Computed values

According to vdW-DF-cx, K2CdCl2Br2 (I4/mmm) (remark: doubtful) has a hole conductivity effective mass (directional harmonic mean) of 1.937 m_e.

At the r²SCAN level, ZrPd2Ag (Pmmn) shows an interband ε2 at 0.5 eV of 33, an interband ε2 at 0.75 eV of 31, an interband ε2 at 1 eV of 24, an interband ε2 at 1.25 eV of 17, an interband ε2 at 1.5 eV of 13 and an interband ε2 at 2 eV of 17.

At the r²SCAN level, NbPt3 (Pm-3m) (+0.5% biaxial strain in the (001) plane) shows a lowest q = 0 optical phonon frequency ν_opt (minus sign if imaginary) of 97.54 cm⁻¹.

According to HSE06, triclinic Bi2MnPd3O8 (bismuth manganese palladium oxide) (P-1, no. 2) has a largest magnitude of the magnetisation integrated over one Mn-centred atomic sphere of 3.17 Bohr magnetons and a largest magnitude of the magnetisation integrated over one Pd-centred atomic sphere of 0.23 Bohr magnetons.

At the HISS level, monoclinic HgAuAgLi2Hf (Pc, no. 7) (2 + 2 superlattice) shows a V/N of 18.0 Å3/atom.

At the r2SCAN+rVV10 level, monoclinic Ca3Sc2Bi4 intermetallic (C2/m, no. 12) shows a PDOS(EF) of calcium 3d orbitals per eV per atom of Ca of 0.046, a PDOS(EF) of scandium 3d orbitals per eV per atom of Sc of 0.33, a PDOS(EF) of bismuth 6s orbitals per eV per atom of Bi of 0.001 and a PDOS(EF) of bismuth 6p orbitals per eV per atom of Bi of 0.025.

At the r²SCAN level, ZrNiCuAl (P63mc) shows an interband ε2 at 3 eV of 16 and an interband ε2 at 5 eV of 9.7.

At the r2SCAN+rVV10 level, glassy Ge–Te–Se (32 at.% Ge, 40 at.% Te and 28 at.% Se) (remark: a learned potential made the glass) shows a mass per unit volume of 4.93 g cm⁻³.

At the r²SCAN level, the 3d core orbital of indium in ε-InSe (P-6m2, no. 187) (reference: indium, in space group 139) shows a VBM-referenced binding energy (BE) of 444.45 eV, a XPS binding energy shift of 0.55 eV, a core-level shift in the initial-state approximation of -0.23 eV and a screening contribution to ΔEB of 0.78 eV.

At the r2SCAN+U level, cubic MnF2 (manganese fluoride) (Pa-3, no. 205) shows a first moment of the normalized manganese partial phonon density of states of 192 cm⁻¹ and a first moment of the normalized fluorine partial phonon density of states of 266 cm⁻¹.

According to r²SCAN, trigonal Hf3OsCu2 intermetallic (P-3m1, no. 164) has a bulk modulus B of 165 GPa.

According to GW (G₀W₀@HSE06), HfWO4 (Cmmm) has a calculated smallest direct gap of 1.56 eV, a quasiparticle weight at the valence band maximum of 0.78 and a Z(CBM) of 0.79.

At the DSH level, rhombohedral Al4ZnAs4S (R3m, no. 160) shows a calculated band gap of 2.31 eV.

At the LDA level, tetragonal ordered Pt2AgIn0.5Ga0.5 (P4/mmm, no. 123) shows a calculated band gap of 0.00 eV.

According to r²SCAN, hexagonal CsZnBe3F9 (cesium zinc beryllium fluoride) (P-6c2, no. 188) has a c-axis hole mass mh,c of 9.2 m_e.

According to HSE06+BSE, orthorhombic SnH3BrClF (Pnma, no. 62) has a binding energy of the first direct exciton of 3.043 eV.

At the r²SCAN level, tetragonal ordered Mg0.5Zn0.5Y (P4/mmm, no. 123) shows a lowest q = 0 optical phonon frequency ν_opt (minus sign if imaginary) of 106.2 cm⁻¹, a ρph(300 K) in the ab plane of 84.80 μΩ-cm, a ρph(300 K) along c of 56.54 μΩ-cm, a total EPC strength λ of 0.495 and an electron mean free path at room temperature of 2.558 nm.

At the r²SCAN level, monoclinic Y6TeSe3S2 (C2/m, no. 12) shows a N(EF) with SOC of 0.45 per eV per atom.

At the r²SCAN level, hexagonal Hf3Pd2AuAl3 intermetallic (P-62m, no. 189) shows a V/N of 17.7 Å3/atom.

According to HSE06, rhombohedral Y3Se2SF3 (R32, no. 155) has a calculated band gap of 2.47 eV.

At the HSE06 level, a (100) slab of orthorhombic Zn2BeO3 (zinc beryllium oxide) (Imm2, no. 44) (Zn2BeO3 termination above Zn2BeO3, from the bulk band edges) shows an E_vac − E_CBM of 3.32 eV.

According to r²SCAN, the (001) surface of MgIr4ZnGa2 (P4/mmm) (ending in half a plane of MgGa over 2 Ir) has a surface energy σ of 2.32 J m⁻².

According to r²SCAN, monoclinic Mg2Ga5 intermetallic (C2/m, no. 12) has a DOS(EF) of 0.32 per eV per atom.

At the r2SCAN with spin–orbit coupling level, free holes in monoclinic HgAg2GeTe3Se (Cm, no. 8) (remark: The undoped crystal's own electrons and holes change the coefficient by 10 μV/K or more up to 10¹⁸ per cm³ at 300 K, up to 10¹⁹ at 600 K and up to 10²⁰ at 900 K, and the second set's often at heavier doping and lower temperature too. Those values, of which some even have their sign reversed, hang on the gap, and on giving electrons and holes the same relaxation time. r2SCAN usually makes a gap too narrow. HSE06 gives these bands a gap of 0.38 eV) shows a Seebeck coefficient α for a doping density of 1e+18/cm³ at 900 K of -89 μV/K, a Seebeck coefficient α for a doping density of 1e+19/cm³ at 900 K of -45 μV/K, a Seebeck coefficient α for a doping density of 1e+20/cm³ at 900 K of 183 μV/K and a Seebeck coefficient α for a doping density of 1e+21/cm³ at 900 K of 118 μV/K.

At the r²SCAN level, tetragonal Ti2RhPd intermetallic (P4/mmm, no. 123) shows a L* value of 76, a CIE 1976 a* coordinate of 3, a b* coordinate in CIELAB colour space of 2 and a chroma C* of 4.

According to r2SCAN+rVV10 with HSE06 band edges, a film of MgCl2(0001) [P-3m1] on KHgF3(100) [Pm-3m], lattice match 2 has a valence-band edge of MgCl2 above that of KHgF3 of -2.82 eV and a conduction-band edge of MgCl2 above that of KHgF3 of 2.01 eV.

At the r²SCAN level, orthorhombic AgTa3O8 (silver tantalum oxide) (Ibam, no. 72) shows an Ag 4d orbital occupancy per atom of 9.9, an occupied Ag 4d band center relative to the valence band maximum of -1.23 eV, a Ta 5d orbital occupancy per atom of 2.3, an occupied Ta 5d band center relative to the valence band maximum of -4.67 eV, an O 2p orbital occupancy per atom of 4.9 and an occupied O 2p band center relative to the valence band maximum of -3.39 eV.

At the LDA level, tetragonal RhNiZn2 intermetallic (P4/mmm, no. 123) shows a lowest q = 0 optical phonon frequency ν_opt (minus sign if imaginary) of 88.09 cm⁻¹.

According to PBEsol, VMoWS4 (Cm) (remark: not the ground state) has an electronic density of states near the Fermi level (within about 0.4 eV) of 0.581 states/eV per atom, a DOS spin polarization near EF of -5.85 %, a GH of 79.16 GPa, a Hill-averaged Young's modulus of 187.3 GPa, a max. Γ phonon freq. (computed cell) of 413.8 cm⁻¹ and a largest single-site spin moment (m_max) of 1.162 Bohr magnetons.

At the r2SCAN+D4 level, an isolated sheet of rhombohedral SbSeCl (R-3m, no. 166) (5 layers) shows a cleaving energy of 0.21 J m⁻².

According to r2SCAN+rVV10, MgIn2SnN4 (Pmn21) (temperature: 300, grain: 20) has a κph ∥ c (300 K, BTE, r2SCAN) of 48.48 W/m-K.

At the HSE06 level, a neutral Cu interstitial in Ge5Si (C2) (48-atom cell, Si-rich) (remark: doubtful: it includes the strain energy of another functional's geometry) shows a ΔEf of 1.09 eV.